Within PET-OMat-S (machine-learned potential), TaPt2 in Immm is found to have a volume of the unit cell of 96.45 Å³ and a number of atoms in the cell of 6.
Within PBEsol, alpha-WO3 in P4/nmm is found to have a unit cell volume of 111.5 Å³ and a number of formula units Z of 2.
WRuO4 in Cmmm was studied in PBEsol, where its unit cell volume equals 128.9 Å³ and its number of formula units Z equals 2.
LiBeP in P4/nmm was studied in PET-OMAD-S (machine-learned potential), where its unit cell volume equals 76.53 Å³, its number of formula units Z equals 2 and its volume per atom equals 12.76 Å³.